First-principles data

PBEsol+DMFT run on B2 SmRh finished: γ_el = 3.862 mJ/(mol K²)
PBEsol+DMFT run on NbOF2 [P4/mmm] finished: γ_el = 31.412 mJ/(mol K²)